Computed values

compound & symmetry & case & theory & remark & result \\
\hline
thorium nitride bromide & P4/nmm & v$_\text{N}$ defect & DD-RSH-CAM & further charges may be stable & transition level above valence band (+3/+2) 1.50 eV; transition level below conduction band (+3/+2) 2.65 eV; transition level above valence band (+2/+1) 2.33 eV; transition level below conduction band (+2/+1) 1.82 eV \\
B1 F2 K1 O1 & P2$_1$/c & Be$_\text{B}$ defect, site 4e at 0.08 0.15 0.18 & r2SCAN with HSE06 band edges & - & transition level above valence band (0/-1) 2.24 eV; transition level below conduction band (0/-1) 5.87 eV \\
HfZrO4 & Pc & W on Hf's site, an ordered alloy & DFT (r2SCAN) & - & transition level above valence band (+2/+1) 2.46 eV; transition level above valence band (+1/0) 2.77 eV; transition level above valence band (0/-1) 4.02 eV \\
baddeleyite (zirconium dioxide) & - & Al$_\text{Zr}$-Y$_\text{Zr}$ complex & hybrid DFT (HSE06) & the host may rearrange around Al_Zr–Y_Zr(0) & transition level above valence band (0/-2) 1.53 eV; transition level below conduction band (0/-2) 3.68 eV \\
NbO2 & I41/a & interstitial H & r2SCAN with HSE06 band edges & - & transition level above valence band (+1/-1) 1.06 eV; transition level below conduction band (+1/-1) 0.22 eV \\
Al1 In1 O4 Zn1 & Cmcm & Sc$_\text{Zn}$ defect & hybrid DFT (HSE06) & - & transition level above valence band (+1/0) 3.30 eV; transition level below conduction band (+1/0) 0.03 eV \\
Li4 O5 U1 & I4/m & Co$_\text{U}$ defect & r2SCAN with HSE06 band edges & - & transition level above valence band (-1/-2) 1.89 eV; transition level below conduction band (-1/-2) 2.14 eV; transition level above valence band (-2/-3) 2.93 eV; transition level below conduction band (-2/-3) 1.10 eV \\
Ge1 O8 Zr3 & I$\bar{4}$2m & Gd$_\text{Zr}$ defect, site 2a at 0 0 0 & hybrid DFT (HSE06) & 4f levels left out & transition level above valence band (+1/-1) 0.76 eV; transition level below conduction band (+1/-1) 4.97 eV \\
α-quartz silica & - & Al$_\text{Si}$-Li$_\text{i}$ complex & DFT (r2SCAN) & - & transition level above valence band (+1/0) -0.12 eV \\
ordered Sb$_2$Se$_{1.5}$S$_{1.5}$ & Pmc2$_1$ & Ni$_\text{Sb}$ defect, site 2b at 0.5 0.42 0.94 & r2SCAN+rVV10 with HSE06 band edges & - & transition level above valence band (+1/-1) 0.46 eV; transition level below conduction band (+1/-1) 1.03 eV; transition level above valence band (-1/-2) 0.94 eV; transition level below conduction band (-1/-2) 0.56 eV; transition level above valence band (-2/-3) 1.25 eV; transition level below conduction band (-2/-3) 0.24 eV \\
Ba2 F6 Zn1 & I4/mmm & v$_\text{Ba}$ defect & r2SCAN with HSE06 band edges & further charges may be stable & transition level above valence band (-1/-2) 1.93 eV; transition level below conduction band (-1/-2) 5.41 eV \\
Ag1 Al2 Cu1 Te4 & I$\bar{4}$2m & Te$_\text{i}$ defect & hybrid DFT (HSE06) & - & transition level above valence band (+1/0) 0.39 eV; transition level below conduction band (+1/0) 1.10 eV \\
2H-tungsten diselenide & - & Co$_\text{i}$ defect & hybrid DFT (HSE06) & - & transition level above valence band (+1/0) 1.25 eV; transition level below conduction band (+1/0) 0.27 eV \\
Ba2MgC6O6N6 & R-3 & interstitial H & r2SCAN with HSE06 band edges & - & transition level above valence band (+1/-1) 3.79 eV; transition level below conduction band (+1/-1) 1.90 eV \\
barium calcium carbonate & P2$_1$/m & Ca$_\text{i}$ defect & hybrid DFT (HSE06) & further charges may be stable & transition level above valence band (+2/+1) 3.72 eV; transition level below conduction band (+2/+1) 3.01 eV; transition level above valence band (+1/0) 4.22 eV; transition level below conduction band (+1/0) 2.50 eV \\
Bi4Se3S3 & Pmc21 & interstitial Se & r2SCAN+rVV10 with HSE06 band edges & further charges may be stable & transition level above valence band (+4/+2) 0.28 eV; transition level below conduction band (+4/+2) 1.41 eV; transition level above valence band (+2/0) 0.80 eV; transition level below conduction band (+2/0) 0.89 eV \\
lithium hexatitanate & C2/m & Ti$_\text{i}$ defect & hybrid DFT (HSE06) & further charges may be stable & transition level above valence band (+3/+2) 3.67 eV; transition level below conduction band (+3/+2) 0.96 eV; transition level above valence band (+2/+1) 4.08 eV; transition level below conduction band (+2/+1) 0.55 eV \\
amorphous Sc2O3 & - & interstitial Al, mean over sites & DFT (r2SCAN) & the same calculation in HSE06 failed its lab check; a learned potential made the glass & transition level above valence band (+3/+2) 3.76 eV; transition level above valence band (+2/+1) 3.27 eV; transition level above valence band (+3/+1) 3.52 eV \\
Al1 B1 Cu2 S4 & I$\bar{4}$ & v$_\text{S}$ defect & r2SCAN with HSE06 band edges & - & transition level above valence band (+2/0) 0.72 eV; transition level below conduction band (+2/0) 2.28 eV; transition level above valence band (0/-1) 2.31 eV; transition level below conduction band (0/-1) 0.69 eV; transition level above valence band (-1/-2) 2.77 eV; transition level below conduction band (-1/-2) 0.23 eV \\
4H-SiC & P63mc & F on C's site next to vanadium (V, which isn't a vacancy) on Si's site & DFT (r2SCAN) & F_C–V_Si(+4) may not be converged & transition level above valence band (+4/+3) 0.02 eV \\
LaTaO4 & Cmc21 & O vacancy, site 4a at 0 0.09 0.58 & hybrid DFT (HSE06) & further charges may be stable; The perfect crystal gains by a distortion that a defect or a carrier set off in the larger supercell, so it is probably unstable at 0 K, and these numbers are for the undistorted form & transition level above valence band (+2/+1) 4.09 eV; transition level below conduction band (+2/+1) 0.87 eV; transition level above valence band (+1/0) 4.21 eV; transition level below conduction band (+1/0) 0.75 eV \\
N1 O1 Se2 Tb3 & C2/m & Se$_\text{O}$ defect & r2SCAN with HSE06 band edges & 4f levels left out & transition level above valence band (+2/0) 1.14 eV; transition level below conduction band (+2/0) 1.79 eV \\
Sm(SeO3)Cl & Pnma & interstitial O & hybrid DFT (HSE06) & 4f levels left out & transition level above valence band (+2/0) 0.75 eV; transition level below conduction band (+2/0) 5.29 eV; transition level above valence band (0/-2) 3.12 eV; transition level below conduction band (0/-2) 2.92 eV \\
bixbyite indium(III) oxide & - & N$_\text{O}$-Zn$_\text{In}$ complex & PBE0 & - & transition level above valence band (+4/+3) 1.28 eV; transition level above valence band (+3/+2) 1.64 eV; transition level above valence band (+2/+1) 2.38 eV; transition level above valence band (+1/-1) 2.61 eV \\
Mg2 O8 Pt3 & C2/m & Pt$_\text{Mg}$ defect & r2SCAN with HSE06 band edges & - & transition level above valence band (-2/-3) 2.78 eV; transition level below conduction band (-2/-3) 0.26 eV \\
Hg1 Mg2 S4 Zn1 & I$\bar{4}$2m & N$_\text{S}$ defect & hybrid DFT (HSE06) & - & transition level above valence band (+2/+1) 0.38 eV; transition level below conduction band (+2/+1) 2.40 eV; transition level above valence band (+1/-1) 1.07 eV; transition level below conduction band (+1/-1) 1.72 eV \\
stannite copper cadmium tin sulfide & - & Mg$_\text{Cu}$ defect & r2SCAN with HSE06 band edges & - & transition level above valence band (+1/0) 1.05 eV; transition level below conduction band (+1/0) 0.01 eV \\
melt-quenched amorphous Ge$_{33.33}$O$_{66.67}$ & - & Ni$_\text{Ge}$ defect, mean over sites & hybrid DFT (HSE06) & this method failed its lab check; a learned potential made the glass & transition level above valence band (+1/-1) 1.80 eV; transition level below conduction band (+1/-1) 3.43 eV \\
cristobalite-type boron arsenate & - & Fe$_\text{As}$ defect & hybrid DFT (HSE06) & further charges may be stable & transition level above valence band (+1/0) 1.41 eV; transition level below conduction band (+1/0) 5.45 eV; transition level above valence band (0/-1) 2.57 eV; transition level below conduction band (0/-1) 4.29 eV; transition level above valence band (-1/-2) 3.89 eV; transition level below conduction band (-1/-2) 2.97 eV \\
zircon-type scandium vanadate & - & Si$_\text{V}$ defect & hybrid DFT (HSE06) & further charges may be stable & transition level above valence band (+1/0) 0.11 eV; transition level below conduction band (+1/0) 4.13 eV; transition level above valence band (0/-1) 0.70 eV; transition level below conduction band (0/-1) 3.54 eV \\
Zn3In2Se6 & R3 & Li on Zn's site & r2SCAN+rVV10 with HSE06 band edges & further charges may be stable & transition level above valence band (0/-1) 0.65 eV; transition level below conduction band (0/-1) 1.23 eV \\
Ba4 In2 Se5 Te2 & P4/mbm & Se$_\text{Te}$ defect & r2SCAN+rVV10 with HSE06 band edges & further charges may be stable & transition level above valence band (+1/0) 0.14 eV; transition level below conduction band (+1/0) 2.52 eV \\